GGA-PBEsol predicts that Ni8AgAu [P2/m] has a net magnetic moment of 0.48 μB per atom. r2SCAN+U predicts that rhombohedral Ba4CaMn2MoO12 [R3m] (at 300 kelvin) has a frequency below which heat is carried in 100 nm grains (50%) of 64 cm-1 and a frequency below which heat is carried in 100 nm grains (90%) of 306 cm-1. r2SCAN+SOC predicts that ScTiAs2 [R-3m] has an orbital moments (spins along c, Ti) of -0.004 μB and an orbital moments (spins along a, Ti) of -0.005 μB. r2SCAN+U gives tetragonal ZnFe5O8 [I-4m2] a magnetisation of 1.23 T. Experimentally, Zn0.5Fe2.5O4 (alloy, spinel, Fd-3m) has a saturation moment per atom of 0.829 μB.